First-principles data

Compound & Symmetry & Theory & Vibrational entropy at 50 K [J/(mol K)] & Vibrational entropy at 100 K [J/(mol K)] & Vibrational entropy at 200 K [J/(mol K)] & Vibrational entropy at 298 K [J/(mol K)] & Vibrational entropy at 600 K [J/(mol K)] & Vibrational entropy at 1000 K [J/(mol K)] & expt. \\
\hline
vaesite (nickel disulphide) (NiS2) & - & r2SCAN & 3.0 & 16.5 & 48.0 & 72.6 & 121.2 & 158.7 & standard entropy = 72 J/(mol K) (298 K) \\
Ba$_{3}$TiSn$_{2}$O$_{9}$ & P$\bar{3}$m1 & r2SCAN & 21 & 88 & 228 & 340 & 574 & 759 & - \\
Ca$_{3}$BiN & P6$_{3}$/mmc & r²SCAN+rVV10 & 21.5 & 57.0 & 116.0 & 158.5 & 240.5 & 303.0 & - \\
ZrFe$_{6}$Ge$_{6}$ & P6/mmm & r2SCAN & 21 & 103 & 264 & 380 & 597 & 760 & - \\
trisodium niobate (Na3NbO4) & C2/m & r2SCAN & 8.8 & 37.6 & 106.4 & 164.8 & 288.0 & 386.4 & - \\
Bi$_{4}$MgO$_{9}$ & P2/c & r2SCAN & 39 & 111 & 241 & 346 & 563 & 735 & - \\
double perovskite Cs$_{2}$NaTbCl$_{6}$ & - & r²SCAN+rVV10 & 96 & 206 & 352 & 446 & 617 & 743 & - \\
LiGa(NH$_{2}$)$_{4}$ & P2$_{1}$ & r²SCAN+rVV10 & 18 & 52 & 119 & 179 & 323 & 454 & - \\
Ba$_{2}$LaMnSe$_{5}$ & Cmc2$_{1}$ & r²SCAN+rVV10 & 66.6 & 167.4 & 304.2 & 389.7 & 543.6 & 657.9 & - \\
YZn$_{12}$ & I4/mmm & r2SCAN & 58 & 183 & 370 & 493 & 714 & 879 & - \\
Pt$_{2}$CuIn & P4/mmm & r2SCAN & 21.2 & 62.8 & 122.4 & 160.0 & 228.8 & 279.2 & - \\
AgTiF$_{6}$ & P$\bar{1}$ & r2SCAN & 24.0 & 69.6 & 150.4 & 212.8 & 338.4 & 437.6 & - \\
aluminum orthotantalate (AlTaO4) & I4$_{1}$/a & r2SCAN & 4.2 & 18.0 & 54.0 & 89.4 & 172.8 & 244.2 & - \\
AuCrTe4 & P2/m & r²SCAN+rVV10 & 43.2 & 106.8 & 195.6 & 252.0 & 354.6 & 430.8 & - \\
CuMg3Sn2S8 & Imm2 & r2SCAN & 34 & 116 & 277 & 398 & 629 & 805 & - \\
hauerite (MnS2) & Pa-3 & r2SCAN & 6.3 & 24.9 & 60.3 & 86.1 & 135.3 & 173.1 & standard entropy = 99.9 J/(mol K) (hauserite, 298.15 K) \\
Ca$_{3}$Ga$_{2}$P$_{4}$ & C2/c & r2SCAN & 19.8 & 77.4 & 185.4 & 263.7 & 412.2 & 525.6 & - \\
BiMnSe$_{2}$I & C2/m & r²SCAN+rVV10 & 42.0 & 99.0 & 175.5 & 223.0 & 309.0 & 372.5 & - \\
Sr$_{2}$ZnBiP & P2$_{1}$/m & r²SCAN+rVV10 & 36.0 & 88.5 & 161.0 & 207.5 & 292.5 & 355.5 & - \\
ZrAl$_{8}$C$_{7}$ & R$\bar{3}$m & r2SCAN & 5 & 32 & 120 & 213 & 435 & 624 & - \\
Sr$_{3}$Co(CN)$_{3}$ & P6$_{3}$/m & r2SCAN & 26 & 79 & 169 & 237 & 379 & 495 & - \\
ordered Hg$_{0.25}$Zn$_{0.75}$Te & Pmn2$_{1}$ & r²SCAN+rVV10 & 17.2 & 38.8 & 68.8 & 87.6 & 122.0 & 147.2 & - \\
CuCdF$_{4}$ & I4/mcm & r2SCAN & 12.6 & 45.0 & 107.4 & 156.0 & 252.6 & 327.0 & - \\
Ba3CrNb2O9 & P-3m1 & r²SCAN+U & 20 & 80 & 212 & 322 & 555 & 740 & - \\